First-principles data

With r2SCAN meta-GGA, we obtain for Ca2MgWN4 in Pmn21 a high-frequency dielectric constant of 4.68, an ionic permittivity of 5.09, a refractive index (RI) of 2.16, a Δn of 0.051, a reflectance in the transparent region below the gap of 0.135 and an electronic polarizability α_e of 16.2 Å³ per formula unit. With HSE06 hybrid DFT, we obtain for Hf2GeO6 in P42/mnm a high-frequency dielectric constant of 4.07, a wavenumber of the lowest optical phonon at the Γ point of 67 cm-1 and a top of the phonon spectrum at Γ with the LO–TO correction applied of 814 cm-1. Calculations on Ca2 Nb1 O6 V1 in P-1 with HSE06 hybrid DFT yield a high-frequency dielectric constant of 4.82, a refractive index (RI) of 2.20, a Δn of 0.040, a reflectance in the transparent region below the gap of 0.140 and an electronic polarizability α_e of 15.7 Å³ per formula unit. With HSE06 hybrid DFT, we obtain for LaMoO4 in C2/c a high-frequency dielectric constant of 4.62, a refractive index (RI) of 2.15, a Δn of 0.123, a reflectance in the transparent region below the gap of 0.133 and an electronic polarizability α_e of 10.8 Å³ per formula unit. With r2SCAN meta-GGA, we obtain for La4 O12 Zr3 in P1 a high-frequency dielectric constant of 4.44, an ionic permittivity of 21.2, a refractive index (RI) of 2.11, a Δn of 0.045, a reflectance in the transparent region below the gap of 0.127 and an electronic polarizability α_e of 35.6 Å³ per formula unit.